{"compound": "InGa2AlAs4", "space_group": "I-4", "method": "PET-OMAD-S (machine-learned potential)", "lowest optical-branch frequency at the BZ center (negative for an imaginary mode) [cm-1]": 60.47, "linear CTE α_avg (300 K) [×10⁻⁶ K⁻¹]": 5.277, "average Grüneisen parameter at 300 K": 0.605, "molar heat capacity at constant pressure and 300 K [J/(mol K)]": 186.16, "absolute entropy at 298.15 K [J/(mol K)]": 272.96}
{"compound": "Ba6TeS4", "space_group": "Cmcm", "method": "r²SCAN+rVV10", "entropy of lattice vibrations at 50 K [J/(mol K)]": 79, "entropy of lattice vibrations at 100 K [J/(mol K)]": 199, "entropy of lattice vibrations at 200 K [J/(mol K)]": 364, "entropy of lattice vibrations at 298 K [J/(mol K)]": 468, "entropy of lattice vibrations at 600 K [J/(mol K)]": 657, "entropy of lattice vibrations at 1000 K [J/(mol K)]": 795}
{"compound": "Hf2CrSi2", "space_group": "P4/mbm", "method": "PBEsol+DMFT", "coefficient of the T-linear term in the electronic heat capacity [mJ/(mol K²)]": 7.430}
{"compound": "Ti2Rh", "space_group": "I4/mmm", "method": "PBEsol+DMFT", "coefficient of the T-linear term in the electronic heat capacity [mJ/(mol K²)]": 3.486, "experiment": "Ti2Rh (phase not stated): Sommerfeld coefficient = 4.74 mJ/(mol K²) (low-temperature specific heat)"}
{"compound": "Pd2AgAu", "space_group": "R3m", "method": "r2SCAN", "E_hull [meV per atom]": 55, "cohesion energy [eV atom⁻¹]": 3.67, "electronic DOS g(EF) [per eV per atom]": 0.70, "bare electronic specific heat coefficient γ [mJ/(mol K²)]": 6.60, "mass per unit volume [g/cc]": 13.35, "ΔHf (incl. SOC) [eV atom⁻¹]": -0.054}
{"compound": "NdPtSb", "space_group": "P63mc", "method": "r2SCAN", "remark": "4f levels left out", "E_hull [meV per atom]": 38, "electronic DOS g(EF) [per eV per atom]": 0.25, "bare electronic specific heat coefficient γ [mJ/(mol K²)]": 1.74, "mass per unit volume [g/cc]": 10.46, "ΔHf (incl. SOC) [eV atom⁻¹]": -1.242}
{"compound": "Mn3Pd7Cu2", "space_group": "Fmmm", "method": "r2SCAN", "E_hull [meV per atom]": 31, "cohesion energy [eV atom⁻¹]": 4.19, "electronic DOS g(EF) [per eV per atom]": 0.35, "bare electronic specific heat coefficient γ [mJ/(mol K²)]": 9.8, "mass per unit volume [g/cc]": 9.99}
{"compound": "Sc2Zr4Sn3C3", "space_group": "C2/c", "method": "r2SCAN", "E_hull [meV per atom]": 13, "cohesion energy [eV atom⁻¹]": 6.15, "electronic DOS g(EF) [per eV per atom]": 0.33, "bare electronic specific heat coefficient γ [mJ/(mol K²)]": 9.4, "mass per unit volume [g/cc]": 6.47, "ΔHf (incl. SOC) [eV atom⁻¹]": -0.866}
{"compound": "TaTiAl6", "space_group": "Cmme", "system": "under 8 GPa pressure", "method": "PBEsol+DMFT", "coefficient of the T-linear term in the electronic heat capacity [mJ/(mol K²)]": 5.896}
{"compound": "rutile NbO2", "space_group": "P42/mnm", "method": "PBEsol+DMFT", "coefficient of the T-linear term in the electronic heat capacity [mJ/(mol K²)]": 4.188}
{"compound": "Ag2SiP2", "space_group": "I-42d", "system": "element: Ag", "method": "r²SCAN, harmonic, at constant volume", "r2SCAN harmonic phonon heat capacity at 298 K [J/(mol K)]": 110.0}
{"compound": "NbAu", "space_group": "Cmme", "method": "PET-OMAD-S (machine-learned potential)", "lowest optical-branch frequency at the BZ center (negative for an imaginary mode) [cm-1]": 40.79, "linear CTE α_avg (300 K) [×10⁻⁶ K⁻¹]": 11.39, "average Grüneisen parameter at 300 K": 2.456, "molar heat capacity at constant pressure and 300 K [J/(mol K)]": 49.32, "absolute entropy at 298.15 K [J/(mol K)]": 80.36}
{"compound": "CaHgO2", "space_group": "R-3m", "method": "r2SCAN", "absolute entropy at 298.15 K [J/(mol K)]": 107.84}
{"compound": "CuIn2AsSe2", "space_group": "I-4m2", "method": "r²SCAN+rVV10", "E_hull [meV per atom]": 9, "cohesion energy [eV atom⁻¹]": 3.45, "electronic DOS g(EF) [per eV per atom]": 0.004, "bare electronic specific heat coefficient γ [mJ/(mol K²)]": 0.054, "mass per unit volume [g/cc]": 5.71}
{"compound": "HfZr2Ni3PdAs4", "space_group": "Pm", "method": "r2SCAN", "E_hull [meV per atom]": 36, "cohesion energy [eV atom⁻¹]": 5.15, "electronic DOS g(EF) [per eV per atom]": 0.15, "bare electronic specific heat coefficient γ [mJ/(mol K²)]": 3.8, "mass per unit volume [g/cc]": 8.63, "ΔHf (incl. SOC) [eV atom⁻¹]": -0.847}
{"compound": "Ba5AuP", "space_group": "P21/m", "method": "r²SCAN+rVV10", "E_hull [meV per atom]": 34, "cohesion energy [eV atom⁻¹]": 3.29, "electronic DOS g(EF) [per eV per atom]": 0.41, "bare electronic specific heat coefficient γ [mJ/(mol K²)]": 6.79, "mass per unit volume [g/cc]": 4.44, "ΔHf (incl. SOC) [eV atom⁻¹]": -0.648}